Crystal	Symmetry	Functional	Result
TlGeGaF₆	P3	PET-MAD-S 1.6 (machine-learned potential)	cell volume V 153.6 Å³; number of formula units Z 1
ordered Ba₀.₅Sr₀.₅Zr₀.₅Ti₀.₅O₃	Pmm2	DFT-PBE	volume of the conventional unit cell (10 atoms) 139.6 Å³
B₂AsSb	R3m	DFT (LDA)	unit cell volume (hexagonal axes) 185.1 Å³; number of formula units Z 3
K2Y2SeS3	Cm	DFT-r2SCAN	unit cell volume 433.1 Å³; number of formula units Z 2
CsMgZn₃As₃	Pmm2	SevenNet-l3i5 (machine-learned potential)	volume of the unit cell 200.2 Å³; number of formula units Z 1
Hf₆AlSiC₄	P6̄m2	DFT-PBE	unit cell volume 179.8 Å³; number of formula units Z 1
orthorhombic WB	-	DFT-PBEsol	unit-cell volume 82.10 Å³; number of atoms in the cell 8
alpha-GaN	-	MACE-MPA-0+D3(BJ) (machine-learned potential)	unit cell volume 45.64 Å³; number of formula units Z 2
Cs6Pb2O5	P-1	r2SCAN+rVV10	unit-cell volume 726.7 Å³; number of formula units Z 2
Sc₈PTe₄S₃	R3̄m	DFT-r2SCAN	volume of the conventional unit cell (hexagonal axes, Z = 3) 1030 Å³
HgMg₂S₃	P6₃mc	MACE-MPA-0 (machine-learned potential)	conventional cell volume (12 atoms) 294.5 Å³
BaTiO₃	I4/m	DFT-PBEsol	cell volume V 596.9 Å³; number of atoms in the cell 40
Eu₂PdCuP₂	P6̄m2	DFT-HSE06	unit cell volume (6 atoms) 125.0 Å³
Cr₅Rh	P4/mmm	DFT-r2SCAN	unit cell volume 79.38 Å³; number of formula units Z 1
Zr₃TiNb₂Sb₂	I4mm	DFT-r2SCAN	unit cell volume 326.7 Å³; number of formula units Z 2
GaAlP₂	R3m	MACE-MPA-0 (machine-learned potential)	volume of the unit cell (hexagonal axes) 250.0 Å³; number of formula units Z 3; volume per atom 20.83 Å³
KNbO3	Amm2	r2SCAN+D3(BJ)	volume of the conventional unit cell 128.6 Å³; number of formula units Z 2; volume per atom 12.86 Å³
Sr₂ZrNbO₆	P4/mmm	DFT-PBEsol	unit cell volume (Z = 1) 135.5 Å³
SrGaGeH	P3m1	DFT-PBEsol	cell volume V 74.22 Å³; number of formula units Z 1
Sc3MgCu4	R-3m	DFT-r2SCAN	unit cell volume (hexagonal axes, Z = 3) 396.5 Å³
MgHg₂ZnSeTe₃	Cm	DFT-PBEsol	unit cell volume 492.8 Å³; number of formula units Z 2
NiGe₂	Cmce	revTPSS	volume of the conventional unit cell (Z = 8) 349.4 Å³
Na₂PO₈Br	P3	DFT-PBEsol	unit cell volume 323.6 Å³; number of atoms in the cell 12
SrRuO3	I4/mcm	DFT-PBE	unit cell volume 248.7 Å³; number of atoms in the cell 20
FeAl	Pm3̄m	rev-vdW-DF2	volume of the unit cell 23.36 Å³; number of atoms in the cell 2
KSb	P2₁/c	r2SCAN+rVV10	unit-cell volume 599.5 Å³; number of formula units Z 8
rock-salt TiN	-	DFT-r2SCAN	unit cell volume 75.82 Å³; number of atoms in the cell 8
Sc₂AgMg	Cmcm	DFT-r2SCAN	volume of the unit cell (Z = 4) 341.7 Å³; volume per atom 21.36 Å³
RbNpO₂(CO₃)	Pmn2₁	DFT-r2SCAN	unit cell volume 284.2 Å³; number of atoms in the cell 16
Hf₃Zr₂S₆Se₄	Cm	rev-vdW-DF2	volume of the unit cell 702.6 Å³; number of formula units Z 2
Gd₄Pt₂Au₇Ga₇	P4̄m2	DFT-r2SCAN	cell volume (Z = 1) 394.4 Å³; volume per atom 19.72 Å³
rhombohedral LaCuO₃	-	DFT-PBEsol	unit cell volume (hexagonal axes) 338.2 Å³; number of atoms in the cell 30